First-principles data

We ran r²SCAN on the (001) surface of La5IrS4 (space group I4/m) and found that its specific surface energy is 0.64 J/m^2.

We ran r2SCAN+rVV10 on the (0 1 0) K3DyAs2S8 surface (space group No. 15) (terminated by a half layer of K over KS2) and found that its specific surface energy is 0.33 J/m^2.

When the (221) surface of YNi4As2 (space group P42/mnm) (no spin) is calculated with r²SCAN, the specific surface energy is 1.43 J/m^2.

We ran r2SCAN+rVV10 on the (11-20) TlGa11Sb12 surface (space group No. 156) and found that its specific surface energy is 0.65 J/m^2.

When the (2 0 -1) SrMgCdP2 surface (space group No. 12) is calculated with PBEsol, the specific surface energy is 0.57 J/m^2.

We ran r²SCAN on the (211) surface of B2 LuAu (space group Pm-3m) and found that its specific surface energy is 1.24 J/m^2.

We ran HSE06 on the (0 0 1) TaAl6 surface (space group No. 139) (film 14.3 angstroms in thickness) (remark: doubtful: it includes the strain energy of another functional's geometry) and found that its specific surface energy is 1.21 J/m^2.

When the (1 1 0) Cr3Al surface (space group No. 223) (terminated by a half layer of Al over 2 Cr) is calculated with r²SCAN, the specific surface energy is 2.00 J/m^2.

We ran PBEsol on the (10-10) Ni2CuIn2 surface (space group No. 164) (film 3.6 angstroms in thickness) and found that its specific surface energy is 1.58 J/m^2.

We ran HSE12s on the (11-20) Ni2SnSb surface (space group No. 187) (film 3.9 angstroms in thickness) (remark: doubtful: it includes the strain energy of another functional's geometry) and found that its specific surface energy is 1.16 J/m^2.

When the (0 0 1) Cu2ZnFeAl3Te8 surface (space group No. 113) is calculated with r2SCAN+rVV10, the specific surface energy is 0.43 J/m^2.

We ran r2SCAN+rVV10 on the (100) surface of C18H28Cl4N4O10S2Zn (space group P-1) (ending in H over H (out of CH2), half a plane of H, C, CH (out of CH2) and H) and found that its specific surface energy is 0.13 J/m^2.

When the (001) surface of InCrO4 (space group Cmcm) (ending in half a plane of In over O) is calculated with r2SCAN+U, the specific surface energy is 0.68 J/m^2.

When the (103) surface of Ta3SeS8 (space group P21/m) is calculated with r2SCAN+D3, the specific surface energy is 0.32 J/m^2.

We ran r²SCAN on the (0 1 0) Y2MgNi2 surface (space group No. 65) (without spin polarization) and found that its specific surface energy is 0.91 J/m^2.

When the (1 0 0) orthorhombic Co2P surface (terminated by Co over Co, P, P, Co, Co and Co) is calculated with r²SCAN, the specific surface energy is 1.94 J/m^2.

We ran r²SCAN on the (110) surface of YMgAu4 (space group F-43m) and found that its specific surface energy is 0.82 J/m^2.

We ran HISS+SOC on the (10-10) ThNiAl surface (space group No. 189) (film 6.0 angstroms in thickness) (remark: doubtful: it includes the strain energy of another functional's geometry) and found that its specific surface energy is 1.66 J/m^2.

We ran r²SCAN on the (0 0 1) α-CsReO4 surface (space group No. 141) (film 14.7 angstroms in thickness) and found that its specific surface energy is 0.15 J/m^2.

We ran r²SCAN on the (1 0 0) FeNbTe3 surface (space group No. 11) and found that its specific surface energy is 0.05 J/m^2.

When the (-1 1 3) Ca4GeN4 surface (space group No. 2) (terminated by CaN over Ca3GeN3) is calculated with r²SCAN, the specific surface energy is 0.99 J/m^2.

We ran r2SCAN+rVV10 on the (0 0 1) Cu2CdSiTe2Se2 surface (space group No. 42) and found that its specific surface energy is 0.44 J/m^2.

When the (0 2 -3) La8Sc7CrO24 surface (space group No. 2) is calculated with r²SCAN, the specific surface energy is 1.26 J/m^2.

We ran r²SCAN on the (1 1 0) Ca4YIn5 surface (space group No. 123) (terminated by Ca4YIn5 over Ca4YIn5) and found that its specific surface energy is 0.74 J/m^2.

When the (012) surface of K2(OH)Br (space group P21/m) (ending in KHBr over O) is calculated with r²SCAN, the specific surface energy is 0.19 J/m^2.

We ran PET-OMat-S (machine-learned potential) on the (0 1 0) K2TlBr3 surface (space group No. 71) (film 13.1 angstroms in thickness) and found that its specific surface energy is 0.08 J/m^2.

We ran PBEsol on the (1 0 0) YB2C surface (space group No. 55) (film 6.7 angstroms in thickness) and found that its specific surface energy is 2.57 J/m^2.

When the (211) surface of Rh3Ir (space group Pm-3m) is calculated with r²SCAN, the specific surface energy is 2.70 J/m^2.

When the (20-1) surface of Ag2B2TeS3 (space group C2) is calculated with r²SCAN (remark: perhaps lowered by a distortion), the specific surface energy is 0.31 J/m^2.

When the (100) surface of TiPtNiZn (space group I-4m2) (3.8 Å film) is calculated with rMS-RPBEl (remark: doubtful: it includes the strain energy of another functional's geometry), the specific surface energy is 2.01 J/m^2.

When the (11-20) BaSr2Cu surface (space group No. 166) (film 4.3 angstroms in thickness) is calculated with r²SCAN, the specific surface energy is 0.47 J/m^2.

We ran r²SCAN on the (021) surface of Cu2CdGeTe3Se (space group Cm) (remark: may be polar) and found that its specific surface energy is 0.39 J/m^2.